[r²SCAN] Sc2GaAl (P4/mmm): electrons per atom (filled shells, Al 3p) = 2.4, band centre from the Fermi level (filled shells, Al 3p) = -2.76 eV
[r²SCAN] FrHgSn (Cm): states at Fermi level with spin-orbit coupling = 0.31 per eV per atom
[r²SCAN] Al8Mo3 (C2/m), at 600 K: lattice thermal conductivity (a) = 6.8 W/(m K), lattice thermal conductivity (b) = 7.5 W/(m K), lattice thermal conductivity (c) = 6.4 W/(m K)
[r²SCAN] BaGePtSn2 (I4mm): states at Fermi level with spin-orbit coupling = 0.28 per eV per atom
[r²SCAN] Cu3Hf4Ir2 (P-3m1): volume = 17.0 Å³ per atom
[r²SCAN] BaZn (Pm-3m): magnetic moment = 0.00 μB per atom
[HSE] NiO21Pb8Si6 (R-3c): calculated least direct gap = 4.42 eV
[r2SCAN+rVV10] NpRb3Sb2Te6 (C2/m): distance to the next valence band of its spin = 0.04 eV
[r2SCAN+rVV10] Ba2Sc2Bi2As (I4/mmm): electrons per atom (filled shells, Ba 5p) = 6.0, band centre from the Fermi level (filled shells, Ba 5p) = -14.76 eV, electrons per atom (filled shells, Sc 3d) = 1.8, band centre from the Fermi level (filled shells, Sc 3d) = -2.64 eV, electrons per atom (filled shells, Bi 6s) = 1.8, band centre from the Fermi level (filled shells, Bi 6s) = -11.07 eV
[r2SCAN with HSE06 band edges] W on In2AsP(001) (remark: this method failed a lab check: a barrier's change between two contacts on one III–V crystal; this method failed a lab check: a barrier's change between two nitrides or other such compounds on Si or Ge): electron barrier = -0.0469 eV, hole barrier = 0.798 eV
[PET-OMat-S (machine-learned potential)] Al5As2NP2 (R3m): lowest optical phonon at the zone centre (negative if imaginary) = 53.05 cm⁻¹
[r2SCAN+rVV10] (110)-oriented Cs2Cu2In2Te5 surface (I-4): surface energy = 0.31 J/m²
[r²SCAN] La3Sb5O12 (I-43m): energy above hull = 0.0 meV/atom, cohesive energy = 5.30 eV/atom, density = 5.77 g/cm³, formation energy with spin-orbit coupling = -2.359 eV/atom
[r2SCAN+U] Cr2Mn3O24P6Sn (P1): hole mass (at 10° from a) = 14 m_e, hole mass (at 10° from [01−1]) = 18 m_e
[r²SCAN] VCo2Ni8 (C2/m): volume = 10.7 Å³ per atom
[r²SCAN] AgHf2Pd3Zr6 (P4/mmm): electrons per atom (filled shells, Ag 4d) = 9.7, band centre from the Fermi level (filled shells, Ag 4d) = -5.33 eV
[r²SCAN] CaPtGa2Al (Imm2): interband ε2 (3 eV) = 11, interband ε2 (5 eV) = 6.5
[GGA-PBEsol] MgAg2GeS4 (P-42m) (remark: doubtful): lattice thermal conductivity along the c axis at 300 K = 1.043 W/(m K)
[r²SCAN] TiGeSb (P4/nmm), (001) surface: work function = 4.73 eV
[r²SCAN] α-B (R-3m): Frohlich mass (hole) = 0.34 m_e, Frohlich mass (electron) = 0.71 m_e
[r²SCAN] Au3BiGa4Sr2 (P-4m2): electrons per atom (filled shells, Au 5d) = 9.6, band centre from the Fermi level (filled shells, Au 5d) = -5.03 eV, electrons per atom (filled shells, Ga 4s) = 1.4, band centre from the Fermi level (filled shells, Ga 4s) = -6.17 eV, electrons per atom (filled shells, Ga 4p) = 2.4, band centre from the Fermi level (filled shells, Ga 4p) = -3.00 eV
[r²SCAN] LaMgY2 (P4/mmm): colour CIELAB (L*) = 81, colour CIELAB (a*) = -1, colour CIELAB (b*) = -4, colour CIELAB (C*) = 4
[r2SCAN with HSE06 band edges] ordered Cd0.2Zn0.8Se (I-4m2), point defect H_i, in the growth that favours it most: formation energy with Fermi level in mid gap = 1.82 eV
[r²SCAN] ordered InSb0.5As0.5 (Cm): lattice constant a = 16.60 Å, lattice constant b = 4.473 Å, lattice constant c = 7.737 Å, density = 5.565 g/cm³, mean distance to the nearest neighbour = 2.703 Å, β of the conventional cell = 117.6 °
[r2SCAN with HSE06 band edges] Bi4Cu4S9 (Pnma), Cl on S's site, site 4c at 0.03 0.25 0.88, in the growth that favours it most: formation energy with Fermi level in mid gap = 0.39 eV
[r²SCAN] V4GeAsN2 (P-6m2): volume = 11.9 Å³ per atom
[r²SCAN] Ba2PdPt3 (R-3m) (remark: metallic, and in good metals electrons carry most of the heat): bulk over shear modulus = 2.80, longitudinal sound speed = 3.54 km/s, transverse sound speed = 1.74 km/s, mean sound speed = 1.96 km/s, Debye temperature = 210 K, minimum lattice thermal conductivity = 0.51 W/(m K)
[r2SCAN+rVV10] tetragonal PbTiO3(100) covered by cubic SrO(100): work of separation = 1.15 J/m², shortest distance across = 1.88 Å, interface dipole = -2.13 eV
[r²SCAN] O6PmRhTe (P-31c): electron density of states mass = 11 m_e, effective density of conduction states at 300 K = 8.8e+20 per cm³, distance to the next conduction band = 0.00 eV, hole mass = 7.4 m_e, hole density of states mass = 16 m_e, effective density of valence states at 300 K = 1.6e+21 per cm³
[PET-OMAD-S (machine-learned potential)] Pt4Rh (R-3m): volume = 14.7 Å³ per atom
[r2SCAN+rVV10 with HSE06 band edges] AlAs3Sr3 (Cmce), point defect C_As, site 8f at 0 0.21 0.4: unpaired electrons (charge 0) = 1, unpaired electrons (charge -1) = 0.00
[HSE] Be3Te13Zn10 (R3): calculated least direct gap = 2.74 eV, calculated band gap with spin-orbit coupling = 2.43 eV